- TmTbF6 (Fm-3m): PBE (remark: 4f moments left out) magnetic moment per formula unit 0.00 μB
- HfMnCoRh (F-43m): rMS-RPBEl (remark: another spin order may be lower) total spin moment per formula unit 5.15 μB
- Sn2InV9 (P-3c1): r2SCAN magnetic moment 0.00 μB per formula unit
- CoAuCu (P3m1): HSE06 (remark: another spin order may be lower) net moment per formula unit 2.01 μB
- CsBiSb (Fmmm): r²SCAN+rVV10 total magnetic moment per formula unit 0.00 μB
- Fe3Ti2Sb2 (R3m): r2SCAN magnetic moment per formula unit 0.00 μB
- FeCo4In5 (P4/mmm): r2SCAN (remark: other calculations of this phase find no net moment) total spin moment per formula unit 6.25 μB
- OsTcTaGe (F-43m): r²SCAN+rVV10 magnetic moment 0.00 μB/formula unit
- monoclinic copper(II) fluoride (P21/c): vdW-DF3-opt2 (remark: in its own antiferromagnetic order) net moment 0.00 μB/formula unit
- Pt2TlO4 (P-1): r2SCAN total magnetic moment 0.00 μB per formula unit
- Mn4ZnAlO8 (F-43m): r2SCAN (remark: another spin order may be lower) net magnetic moment 17.00 μB per formula unit
- CrTiS4 (P2/m): HSEsol net magnetic moment per f.u. 2.28 Bohr magnetons
- Ni2La2I (P-6m2): PBEsol net magnetic moment per f.u. 0.00 Bohr magnetons
- TaTiTlO5 (Pnma): r²SCANh magnetic moment per formula unit 0.00 μB
- Co2GdGe2 (I4/mmm): SOGGA (remark: not the ground state) magnetic moment 7.10 μB/formula unit
- Bi2Fe2LiNa (P4mm): WC (remark: another spin order may be lower) net moment per formula unit 4.87 μB